Simulation summary

According to r²SCAN, orthorhombic Sr3Ga2SnGe in Imm2, #44 has a crystal density of 4.819 g cm⁻³, an average nearest-neighbor distance ⟨dNN⟩ of 2.892 Å, an a of 4.342 Å, a lattice parameter b of 4.867 Å, a c-axis lattice parameter of 19.36 Å and a mean bond length between the Ga site and its 3 nearest neighbours of 2.564 Å.